When YSn5 (space group Cmmm) is calculated with r²SCAN, the Sn–Sn nearest-neighbor distance is 3.19 Å and the shortest Y–Sn bond length is 3.19 Å.
When interstitial Cu (Cu_i) in Al2BiP (aluminum bismuth phosphide) (space group I-42d) is calculated with r²SCAN+rVV10, against HSE06's band edges, the EC − ED is 0.26 eV, the acceptor CTL w.r.t. VBM is 1.26 eV and the ionisation energy of the defect's deepest level with respect to the closer band edge is 0.26 eV.
When Y2RuRh (space group P4/mmm) is calculated with r²SCAN, the average atomic basin volume of yttrium from Bader analysis is 14.4 Å^3, the average atomic basin volume of ruthenium from Bader analysis is 25.0 Å^3 and the average atomic basin volume of rhodium from Bader analysis is 24.9 Å^3.
When perovskite lanthanum rhodate is calculated with r²SCAN0, the ΔEf is -2.54 eV per atom.
We ran PBEsol+D3 on Rb2KTeH (space group P4/mmm) and found that its effective mass of electrons is 0.50 mₑ.
When BaLa3Y2ScHfO12 (space group P1) is calculated with r²SCAN, the volume is 14.6 Å^3/atom.
We ran r²SCAN+rVV10 on a bilayer with AlOCl on top of HfS2 and found that its adhesion energy is 11.6 meV/Å², its separation between the two sheets is 3.33 Å and its interface dipole Δ is -0.0838 eV.
When Ag2Au (space group I4/mmm) is calculated with r²SCAN, the average interband contribution to Im(ε) in the 800–2500 nm range is 12.
When HoCo2B2 (holmium cobalt boride) (space group I4/mmm) is calculated with r²SCAN, the real part of the dielectric constant at a wavelength of 633 nm is 2.6 and the Im(ε) at 633 nm is 17.
When fluoborite (Mg3(BO3)F3) is calculated with r²SCAN, the ab-plane effective electron mass is 0.59 mₑ and the effective electron mass in the c direction is 0.42 mₑ.
We ran r²SCAN+rVV10 on a Ga-for-Sn substitution (Ga_Sn) in Ba2ZrSnO6 (barium zirconium tin oxide) (space group Fm-3m) (1 out of 4) (remark: doubtful) and found that its total spin magnetic moment of the cell is 0.331 μB and its max. atomic spin moment ms is 0.033 μB.
We ran r²SCAN on a (11-5) slab of ScVCoB6 (scandium vanadium cobalt boride) (space group P2/m) (spin polarization neglected) and found that its E_vac − EF is 4.61 eV.
We ran r²SCAN+U on a neutral vacant O site (Va_O) in CaNiO2 (calcium nickel oxide) (space group R-3m) (O-rich regime) and found that its energy of formation is 6.17 eV.
When Bi6ScNb3O18 (bismuth scandium niobium oxide) (space group P1) is calculated with r²SCAN, the single-crystal elastic constant C11 is 164 GPa, the single-crystal elastic constant C12 is 19.8 GPa, the single-crystal elastic constant C13 is 52.9 GPa, the single-crystal elastic constant C22 is 139 GPa, the single-crystal elastic constant C23 is 35.9 GPa and the single-crystal elastic constant C33 is 105 GPa.
When the Tb-Ti-Ga compound TbTi2Ga4 (space group I4/mmm) is calculated with r²SCAN (remark: metallic, and in good metals electrons carry most of the heat), the B/G ratio is 1.69, the compressional wave velocity is 5.06 km s⁻¹, the transverse sound velocity is 2.91 km s⁻¹, the average speed of sound is 3.23 km s⁻¹, the θ_Debye is 369 K and the κph,min is 0.89 W m⁻¹ K⁻¹.
We ran r²SCAN on the Zr-Ti-Ni compound Zr2Ti3Ni4 (space group P2_1/c) and found that its PDOS(EF) of zirconium 4d orbitals per eV per atom of Zr is 0.88, its PDOS(EF) of titanium 3d orbitals per eV per atom of Ti is 1.07 and its PDOS(EF) of nickel 3d orbitals per eV per atom of Ni is 0.41.